DFT results

formula, symmetry, case, functional, remark, result, experimental value
Ga₈As₃Sb₅, "Pm, #6", "point defect V_Ga (q = 0) (site 5 of 8), supercell of 32 atoms", r2SCAN meta-GGA, -, density of states within about 0.4 eV of the Fermi energy 0.227 states/eV per atom, -
Zr₆SnSb₂, "P6̄2m, #189", -, r2SCAN meta-GGA, -, elastic constant C11 191 GPa; elastic constant C12 93.8 GPa; elastic constant C13 79.8 GPa; elastic constant C33 162 GPa; elastic constant C44 57.8 GPa, -
Ca3Ni4Si4N3, I4/mmm, -, r2SCAN meta-GGA, -, "CIE 1976 lightness 64; redness (a*) -1; CIELAB b* (+ yellow, − blue) 1; C* (CIELAB color) 1", -
Ba₂BiSbO₆, "R3̄, #148", point defect K_Ba, r2SCAN with HSE06 band edges, -, acceptor level (0/-) above Ev 0.01 eV; acceptor level (0/-) below Ec 2.85 eV, -
chalcopyrite GaAlN₂, -, "point defect V_N, optimal growth conditions for forming the defect", r2SCAN with HSE06 band edges, -, formation energy (EF = Eg/2) 2.46 eV, -
VMnSi, "P6̄2m, #189", -, r2SCAN meta-GGA, -, ΔEf -0.4 eV/atom, -
CrSeS, P63mc, -, r2SCAN+rVV10, -, elastic constant C11 139 GPa; elastic constant C12 37.5 GPa; elastic constant C13 13.1 GPa; elastic constant C33 37.0 GPa; elastic constant C44 9.3 GPa, -
Mo₄Se₆TeS, "P1, #1", -, DFT-LDA, -, density of states within about 0.4 eV of the Fermi energy 0.318 states/eV per atom, -
ZrPdCuSi₂, "I4̄m2, #119", -, r2SCAN meta-GGA, "metallic, and in good metals electrons carry most of the heat", ratio of bulk to shear moduli (K/G) 2.11; longitudinal wave speed cL 6.21 km s⁻¹; transverse sound velocity 3.34 km s⁻¹; Debye-averaged speed of sound 3.73 km s⁻¹; Debye temperature 451 K; minimum lattice thermal conductivity κ_min 1.2 W/mK, -
Ni₂CuSb, "Fm3̄m, #225", -, r2SCAN meta-GGA, -, reflectance (λ = 450 nm) 49 %; reflectance (λ = 550 nm) 42 %; reflectance (λ = 633 nm) 27 %; reflectance (λ = 650 nm) 27 %, -
ErAgW₂O₈, "C2/m, #12", "point defect V_O (q = 0) (site 1 of 5), supercell of 24 atoms", r2SCAN meta-GGA, -, theoretical energy of the lowest unoccupied state relative to the highest occupied state 1.140 eV, -
Sc₄RhTe, "Pnma, #62", -, r2SCAN meta-GGA, -, plasma energy ħω_p 1.68 eV; root mean square (RMS) electron velocity on the Fermi surface 1.83 ×10⁵ m/s; product of electrical resistivity ρ and carrier mean free path λ 35.4 ×10⁻¹⁶ Ω m²; lowest free-carrier plasma energy 1.03 eV; maximum plasma frequency 2.51 eV; resistivity × MFP along the best axis 17.1 ×10⁻¹⁶ Ω m², -
cadmium iodide, "P3̄m1, #164", -, r2SCAN+rVV10 shifted to the HSE06 gap, -, long-wavelength index of refraction 2.23; ε_inf 4.99; optical constant n at 589 nm 2.34; long-wavelength Δn 0.028; birefringence at 589 nm 0.028; Abbe number 16, "CdI2 (phase not stated): refractive index 2.7 (at 600 nm), electronic permittivity 4.6 (in the basal plane, infrared reflectivity), size of the birefringence 0.2 (single crystal, at 650 nm, approximate, uniaxial negative)"
LaLi3Al2, P6/mmm, -0.5% uniaxial strain along [11-20], DFT (PBEsol), -, strain-induced change in total energy -0.234 meV atom⁻¹; applied uniaxial stress (σ > 0 for tension) 0.876 GPa, -
BaSrAuAs, "F4̄3m, #216", -, DFT-LDA, -, average electron effective mass 0.10 m₀, -
Ga₂P₃O₉F₃, "P6₃/m, #176", -, r2SCAN meta-GGA, -, mean atomic volume 13 Å3/atom, -
ScZn₁₁, "I4₁/amd, #141", -, r2SCAN meta-GGA, -, interband part of Im ε(ω) at a photon energy of 0.5 eV 77; interband part of Im ε(ω) at a photon energy of 0.75 eV 54; interband part of Im ε(ω) at a photon energy of 1 eV 42; interband part of Im ε(ω) at a photon energy of 1.25 eV 41; interband part of Im ε(ω) at a photon energy of 1.5 eV 39; interband part of Im ε(ω) at a photon energy of 2 eV 46, -
P63/mmc Zr(0001) on Pmc21 InGaN2(010) [wurtzite (10-10)], -, -, r2SCAN+rVV10, -, d_min (film–substrate) 2.03 Å; interfacial dipole shift 0.02 eV, -
vacancy-ordered double perovskite Cs2PtBr6, Fm-3m, electrons, r2SCAN+SOC, -, absolute Seebeck coefficient S(T = 600 K) at doping level N = 1e+18 cm⁻³ -608 uV/K; absolute Seebeck coefficient S(T = 600 K) at doping level N = 1e+19 cm⁻³ -410 uV/K; absolute Seebeck coefficient S(T = 600 K) at doping level N = 1e+20 cm⁻³ -219 uV/K; absolute Seebeck coefficient S(T = 600 K) at doping level N = 1e+21 cm⁻³ -67 uV/K, -
Rh₂Zn₅Ga, "Pbam, #55", -, r2SCAN meta-GGA, -, 4d-projected electron count per Rh site in the occupied bands 8.7; Rh 4d-band center vs. EF (occupied states) -2.71 eV; 3d-projected electron count per Zn site in the occupied bands 10; Zn 3d-band center vs. EF (occupied states) -7.83 eV; 4s-projected electron count per Ga site in the occupied bands 1.3; Ga 4s-band center vs. EF (occupied states) -7.63 eV, -
Cs₂RbInP₂, "Ibam, #72", point defect Mg_In, r2SCAN+rVV10 with HSE06 band edges, further charges may be stable, acceptor level (0/-) above Ev 0.50 eV; acceptor level (0/-) below Ec 1.05 eV, -
InZr₃Se₄, "Pm3̄m, #221", -, DFT (PBEsol), -, shear modulus G 28 GPa; tensile modulus 78 GPa, -
Ga₃Al₂P₄Sb, "Cm, #8", -, LAK, -, harmonic mean of the directional hole effective masses 0.307 m₀, -
Sc₅Si₃(0001) [P6₃/mcm] covered by HoAs(100) [Fm3̄m], -, -, r2SCAN+rVV10, -, separation work 1.48 J/m²; d_min (film–substrate) 2.56 Å; contact potential difference Φ(HoAs) − Φ(Sc₅Si₃) -0.23 eV, -
PdPt₁₂Sn₃, "P4/mmm, #123", -, r2SCAN meta-GGA, -, reflectance (λ = 450 nm) 59 %; reflectance (λ = 550 nm) 60 %; reflectance (λ = 633 nm) 60 %; reflectance (λ = 650 nm) 60 %, -
Ba₂FeV₂O₉, "P2₁/m, #11", -, r2SCAN+U, -, volume magnetization μ0M 0.22 T, -
Mn3Ga2Cl8, C2/m, -, r2SCAN+U+rVV10, -, 3d-projected electron count per Mn site in the occupied bands 5.2; barycentre of the filled part of the Mn 3d band referenced to the valence band edge Ev -3.21 eV; 4s-projected electron count per Ga site in the occupied bands 2.0; barycentre of the filled part of the Ga 4s band referenced to the valence band edge Ev -2.58 eV; 4p-projected electron count per Ga site in the occupied bands 0.8; 3p-projected electron count per Cl site in the occupied bands 5.6, -
Cs3TeO4H, P-43m, -, r2SCAN meta-GGA, -, lowest zone-center optical phonon frequency (negative if imaginary) 29.24 cm-1, -
FeBe3, Pm-3m, (110) surface, r2SCAN meta-GGA, -, WF 4.6 eV, -
V₂MoS₆, "P6̄m2, #187", -, HSE06 hybrid DFT, -, maximum local spin moment 1.148 μB, -
Cs3Pm2AcTe6, C2/m, -, HSE06 hybrid DFT, 4f levels left out, theoretical Eg 2.1 eV, -
Ba₆PtAs₂, "C2/m, #12", -, r2SCAN+rVV10, -, cohesive energy of the solid 3.76 eV/atom; density 4.33 g cm⁻³; spin-orbit-corrected formation energy per atom -0.897 eV/atom, -